DFT results

Ir2GaAl (space group Fm-3m)
functional: r2SCAN meta-GGA
net moment m per formula unit: 0.00 Bohr magnetons

hexagonal Cu₄AlGaO₇ (space group P6₃/mmc)
functional: r2SCAN meta-GGA
remark: another spin order may be lower
net moment m per formula unit: 4.00 Bohr magnetons

monoclinic HgZr(AsO₄)₂ (space group C2/m)
functional: r2SCAN+rVV10
total magnetic moment per formula unit: 0.00 μB

rhombohedral AlMo₃O₆ (space group R32)
functional: r2SCAN meta-GGA
total spin moment: 0.00 μB/formula unit

trigonal K₄Zr₅O₁₂ (space group P3̄m1)
functional: r2SCAN+rVV10
total magnetic moment: 0.00 μB/formula unit

hexagonal LiNi₅ (space group P6̄2m)
functional: PBEsol+SOC
remark: another spin order may be lower
magnetic moment: 2.50 μB per formula unit

VSiN3 (space group P-3m1)
functional: r2SCAN meta-GGA
magnetic moment per formula unit: 0.00 μB

orthorhombic Ca₂Au₂O₃ (space group Ibam)
functional: r2SCAN meta-GGA
total spin moment: 0.00 μB per formula unit

MnAl3 (space group Cmcm)
functional: r2SCAN meta-GGA
total magnetization: 0.00 μB per formula unit

rhombohedral Mg₄ZnGe₄Te₉ (space group R3m)
functional: r2SCANh
total magnetic moment: 0.00 μB/formula unit

tetragonal nickel indium sulfide (NiIn₂S₄) (space group I4̄)
functional: DFT (PBEsol)
remark: another spin order may be lower
net magnetic moment: 1.93 μB per formula unit

tetragonal Bi₂AcO₄I (space group P4/mmm)
functional: r2SCAN+D4
net moment: 0.00 μB/formula unit

NbVBr6 (space group I4/mmm)
functional: HSE06 hybrid DFT
magnetic moment per formula unit: 0.00 μB

cubic Nb₂ReRu (space group Fm3̄m)
functional: r2SCAN meta-GGA
magnetic moment: 0.00 μB per formula unit

cubic MgCd₃Se₄ (space group P4̄3m)
functional: rev-vdW-DF2
total spin moment per formula unit: 0.00 μB

tetragonal UNiC₂ (space group P4/nmm)
functional: HSE06 hybrid DFT
magnetic moment: 2.26 μB per formula unit